Calculated properties

Task: estimate the GFN1-xTB (tight binding) result for rock-salt PbSe in Fm-3m, No. 225 (under biaxial strain of -2.4% in the (001) plane, other dimensions fixed).
Answer: lowest zone-center optical phonon frequency (negative if imaginary) -57.56 cm⁻¹

Task: estimate the GGA-PBEsol result for MoSi3C4 in P3m1.
Answer: lowest zone-center optical phonon frequency (negative if imaginary) 113.1 cm⁻¹

Q: What does PET-OMAD-S (machine-learned potential) give for α-Sn ((001) biaxial strain, ε = -1%)?
A: The lowest zone-center optical phonon frequency (negative if imaginary) is 183.5 cm⁻¹.

Q: What does MS2 give for Bi2O2Se in I4/mmm, No. 139 ([001] axis strained uniaxially by +4.5%)?
A: The lowest zone-center optical phonon frequency (negative if imaginary) is 25.55 cm⁻¹.